Computed values

compound	method	remark	result
RuAl(110) on BaF2(110) (fluorite structure)	r2SCAN+rVV10	this method failed a lab check: a work of adhesion's change between two substrates	work of separation 0.48 J/m²; work of adhesion (at most twice the metal's surface energy) 0.48 J/m²; contact angle 145 degrees
tetragonal Nb5Si3(110) on orthorhombic YAlO3(100)	r2SCAN+rVV10	this method failed a lab check: work of separation	work of separation 2.07 J/m²
rhombohedral PtTe(0001) on cubic Mo3Ge(111)	r2SCAN+rVV10	-	work of separation 2.55 J/m²; shortest distance across 2.72 Å; contact potential 0.79 eV
cubic Li(110) on cubic LaPd3(100), fit 4	r2SCAN+rVV10	-	work of separation 2.86 J/m²; shortest distance across 2.51 Å; contact potential -1.61 eV